Simulation summary

[r2SCAN shifted to the HSE06 gap] Cs2KGa9 [I-4m2]: calculated optical absorption onset relative to Eg = 0.21 eV, optical absorption edge at 10 μm⁻¹ (direct transitions only) = 0.97 eV, absorption coefficient at 589 nm from direct transitions = 60 per μm, ideal solar cell efficiency for a 0.5 μm thick absorber with direct absorption only = 15.3 %
[derived from AMSET without the carriers' screening of phonons (r2SCAN's bands fitted to HSE06's, with spin-orbit coupling), and from the phonons' Boltzmann equation (r2SCAN)] AgK2Sb [Cmcm]: n-type zT_max at 600 K with κ_lat extrapolated from 300 K = 0.425
[HSE06] hexagonal BN, C on the N site next to Mg on the B site (remark: C_N–Mg_B(-2) has rearranged away from the named sites): complex binding energy (positive means attraction) for EF at midgap = 0.43 eV, complex binding energy (positive means attraction) for EF at the CBM = 0.43 eV
[PET-OMAD-S (machine-learned potential)] Al5InSb6 [Pm], -1% biaxial strain in the (001) plane: V/N = 29.5 Å^3/atom